## Sr2Pt3Au4 (Fmmm, orthorhombic)
r2SCAN results
remark: elastically unstable
44 component of the elastic stiffness tensor in Voigt notation: 48.1 GPa
55 component of the elastic stiffness tensor in Voigt notation: -69.0 GPa
66 component of the elastic stiffness tensor in Voigt notation: 47.5 GPa

## AuSn4Sb (Cmcm)
r2SCAN results
atomic volume: 26.4 Å³ per atom

## ordered BeGe0.5Si0.5As2 (I-4, tetragonal)
r²SCAN shifted to the HSE06 gap results
refractive index in the long-wavelength limit: 3.17
electronic contribution to the dielectric constant: 10.0
RI at 589 nm: 3.60
Δn (long-wavelength limit): 0.025
birefringence at a wavelength of 589 nm: 0.027
direct absorption onset at α = 1 μm⁻¹: 2.14 eV

## RuSn (Pm-3m, cubic)
PBEsol results
remark: doubtful: differences from other cells or methods may come from unequal k-meshes, smearings or other settings
mean linear expansion coefficient α at room temperature: 9.921 ppm/K
mean Gruneisen parameter ⟨γ⟩ (300 K): 2.407

## LaAlSeS (Pm, monoclinic)
LDA (VWN) results
calculated VBM–CBM gap: 0.94 eV

## FePt2Cu (R-3m, rhombohedral)
r2SCAN results
total magnetic moment per atom: 0.90 μB/atom

## GdYb3V4O16 (C222, orthorhombic)
r2SCAN results
magnitude of the spin contribution to the gadolinium magnetic moment in the presence of SOC: 6.84 μB
magnitude of the spin contribution to the ytterbium magnetic moment in the presence of SOC: 0.88 μB
net spin moment μS from a spin-orbit calculation: 9.72 μB per formula unit

## BaLa2In2S7 (Pbam, orthorhombic)
PBE+D3 results
cell parameter a: 11.538 Å
b-axis length: 12.319 Å
c-axis length: 4.056 Å

## La2Ru5Ga9 (I4/mmm)
r2SCAN results
energy below which phonons contribute half of the electrical resistivity at 77 K: 14 meV

## Cs2Bi2PuS6 (C2/m, monoclinic)
r²SCAN+rVV10 results
total magnetic moment per atom: 0.00 μB/atom

## Rh2PdSb (P4/mmm, tetragonal)
r2SCAN results
Rh 4d contribution to N(EF) in states per eV per Rh atom: 1.17
Pd 4d contribution to N(EF) in states per eV per Pd atom: 0.74
Sb 5s contribution to N(EF) in states per eV per Sb atom: 0.008
Sb 5p contribution to N(EF) in states per eV per Sb atom: 0.024

## Fr2NaPuCl6 (Fm-3m, cubic)
r²SCAN+rVV10 results
electron DOS effective mass: 18 m_0
300 K effective density of conduction-band states NC: 2e+21 cm^-3
separation between the lowest conduction band and the next one of the same spin: 0.00 eV
m*_DOS,h: 24 m_0
NV (300 K): 2.9e+21 cm^-3
VB1–VB2 splitting in the spin channel of the VBM: 0.22 eV

## Ag2AuTe2 (C2/m, monoclinic)
r²SCAN+rVV10 results
σ_abs/V for a small spherical nanoparticle in water at λ = 400–700 nm: 14 μm²/μm³
σ_abs/V for a small spherical nanoparticle in water at λ = 700–1350 nm: 4.5 μm²/μm³

## AgInTeSe (I212121, orthorhombic)
r²SCAN and r²SCAN+rVV10 results
largest ωLO among the polar modes: 211 cm-1

## Y3MgNi14 (R3m, rhombohedral)
r2SCAN results
electron occupation of the 4d subshell per yttrium atom: 2.4
DOS-weighted average of E − EF over occupied Y 4d states: -2.79 eV
electron occupation of the 3d subshell per nickel atom: 8.9
DOS-weighted average of E − EF over occupied Ni 3d states: -1.95 eV

## YFe2Ge2 (I4/mmm, tetragonal), (001) slab, terminated by Y over Ge and, on the other side, terminated by Ge over 2 Fe
r2SCAN results
mean specific surface energy: 1.67 J/m^2
isotropic part of the mean tensile surface stress: 0.2 N/m